Computed values

Task: estimate the r2SCAN+SOC result for K2 Rb1 Se4 Ta1 (space group No. 121).
Answer: spin-orbit splitting energy Δ0 of the valence band 0.19 eV, valence-band spin splitting 0.00 meV, coefficient α of the SOC-induced valence-band spin splitting 0.08 eV Å, spin-orbit-induced spin splitting in the conduction band 0.00 meV and conduction-band spin-splitting coefficient α 0.07 eV Å

Q: What does r2SCAN with HSE06 band edges give for Fe substituting for Ga (Fe_Ga) in Ga1 P1 S3 Se1 (space group No. 1) (remark: further charges may be stable)?
A: The 300 K emission peak width (FWHM) for capture of a CBM electron by the 0 charge state is 0.29 eV.

Q: What does r2SCAN meta-GGA give for Ag2 Np1 S5 Sr2 (space group No. 12)?
A: The E_f is -1.61 eV per atom.

Task: estimate the r2SCAN meta-GGA result for Ge2 In1 Ni9 (space group No. 123).
Answer: Fermi-level DOS projected onto Ni 3d orbitals (per eV per Ni atom) 0.85, Fermi-level DOS projected onto In 5s orbitals (per eV per In atom) 0.11, Fermi-level DOS projected onto In 5p orbitals (per eV per In atom) 0.058, Fermi-level DOS projected onto Ge 4s orbitals (per eV per Ge atom) 0.026 and Fermi-level DOS projected onto Ge 4p orbitals (per eV per Ge atom) 0.090